DFT results

r²SCAN run on Na3Mn2NpS6 (space group No. 12) finished: magnetisation μ_0M = 0.57 T, spin polarization at the Fermi level = 100 %
r²SCAN run on EuCdPb (space group No. 186) finished: magnetisation μ_0M = 0.94 T, spin polarization at the Fermi level = 60 %
r²SCAN+U run on Li2CaPuCl8 (space group No. 2) finished: magnetisation μ_0M = 0.14 T
r²SCAN run on Sc3MnGa2 (space group No. 65) finished: magnetisation μ_0M = 0.30 T, spin polarization at the Fermi level = -33 %
r²SCAN+U run on NaNiTc2O8 (space group C2/m) finished: magnetisation μ_0M = 0.068 T, spin polarization at the Fermi level = -100 %
r²SCAN+U run on Mn3FeNb8O24 (space group No. 3) finished: magnetisation μ_0M = 0.028 T
r²SCAN run on NpOSe (space group No. 129) finished: magnetisation μ_0M = 0.66 T, spin polarization at the Fermi level = 92 %
r²SCAN run on Ti2FeRh (space group No. 123) finished: magnetisation μ_0M = 0.14 T, spin polarization at the Fermi level = 28 %
r²SCAN+U run on Mg6NiCrO8 (space group No. 123) finished: magnetisation μ_0M = 0.42 T, spin polarization at the Fermi level = -27 %
r²SCAN+U run on Mg2Ti4O9 (space group No. 165) finished: magnetisation μ_0M = 0.15 T
r²SCAN+rVV10 run on Eu3P2S8 (space group No. 167) finished: magnetisation μ_0M = 0.77 T
r²SCAN run on V2Ga (space group No. 62) finished: magnetisation μ_0M = 0.034 T, spin polarization at the Fermi level = 18 %